First-principles data

trigonal Sn$_{2}$V$_{2}$TaC$_{2}$ in P$\bar{3}$m1, no. 164 by DFT-PBEsol → formation energy from the elements -0.39 eV atom⁻¹
orthorhombic Mo$_{4}$YN$_{5}$ in Pbcm, no. 57 by DFT-r2SCAN → volume per atom 12.9 Å³/atom
orthorhombic Al$_{2}$Ca$_{5}$P$_{6}$ in Pbam, no. 55, calculated at 300 K by DFT-r2SCAN → ω at 50% κ$_{ph}$ accumulation (100 nm grains) 90 cm-1, ω at 90% κ$_{ph}$ accumulation (100 nm grains) 195 cm-1
rhombohedral TlScS$_{2}$ in R$\bar{3}$m, no. 166 by DFT-HSE06 → lowest ω$_{opt}$(Γ) (< 0 if imaginary) 50.13 cm-1
AgZn2F5 in Cmcm by r²SCAN shifted to the HSE06 gap → photon energy at which the direct absorption coefficient reaches 1 μm⁻¹ 4.67 eV, calculated excess of the optical onset over the energy gap 1.24 eV, photon energy at which the direct absorption coefficient reaches 10 μm⁻¹ 6.69 eV, absorption coefficient at 589 nm from direct transitions 0.00 per μm, theoretical maximum power conversion efficiency of a 0.5 μm thick solar cell from direct absorption 0.1 %
monoclinic HgAg$_{2}$GeSe$_{3}$S in Cm, no. 8, electrons by r²SCAN + SOC (remark: The undoped crystal's own electrons and holes change the coefficient by 10 μV/K or more up to 10¹⁸ per cm³ at 600 K and up to 10¹⁹ at 900 K, and the second set's often at heavier doping and lower temperature too. Those values hang on the gap, and on giving electrons and holes the same relaxation time. r2SCAN usually makes a gap too narrow. HSE06 gives these bands a gap of 0.82 eV) → Seebeck coefficient (1e+18 cm⁻³ doping, 300 K) -213 uV/K, Seebeck coefficient (1e+19 cm⁻³ doping, 300 K) -76 uV/K, Seebeck coefficient (1e+20 cm⁻³ doping, 300 K) -26 uV/K
monoclinic NpCe$_{2}$Rb$_{3}$S$_{6}$ in C2/m, no. 12 by r²SCAN+rVV10 → average QTAIM atomic volume of Rb 28.1 Å3, average QTAIM atomic volume of Ce 20.8 Å3, average QTAIM atomic volume of Np 21.6 Å3, average QTAIM atomic volume of S 34.0 Å3
UAl2 in Fd-3m by DFT-PBEsol → a-axis length 7.614 angstrom, theoretical density 8.789 g cm⁻³, mean nearest-neighbor separation 2.847 angstrom [lab value: a = 7.8 Å (Cu2Mg type (C15)), density 8.14 g/cm³ (face-centered cubic)]
orthorhombic VBaO$_{3}$Cl in Pnma, no. 62 by DFT-HSE06 → optical permittivity ε$_{opt}$ 3.64, refractive index 1.91, birefringence 0.238, reflectivity below the band gap 0.098, electronic polarizability 11.4 Å³ per formula unit
monoclinic EuK$_{2}$Si$_{4}$O$_{10}$F in P2$_{1}$/m, no. 11 by DFT-r2SCAN → ΔE$_{hull}$ 0.0 meV atom⁻¹, cohesive energy 5.90 eV atom⁻¹, theoretical density 3.19 g cm⁻³
orthorhombic Ga$_{5}$P$_{3}$Se$_{3}$ in Pmm2, no. 25, phosphorus-on-gallium antisite defect (P$_{Ga}$), at (0, 0, 0), Wyckoff 1a by DFT-HSE06 → ε(+2/+1) − E$_{v}$ 0.42 eV, E$_{c}$ − ε(+2/+1) 1.17 eV, ε(+1/0) − E$_{v}$ 0.44 eV, E$_{c}$ − ε(+1/0) 1.15 eV, ε(0/-1) − E$_{v}$ 1.31 eV, E$_{c}$ − ε(0/-1) 0.28 eV
NaLiSeO4 in F-43m by DFT-PBEsol → lowest ω$_{opt}$(Γ) (< 0 if imaginary) -147.5 cm-1, average ε$_{∞}$ 2.176, mean long-wavelength refractive index 1.475, Δn (n$_{e}$ − n$_{o}$) 0.000